- hexagonal F3NO (No. 186): BSE on r2SCAN F K-edge XLD 3.20 Mb, BSE core-exciton binding energy of the first F K-edge peak 7.3 eV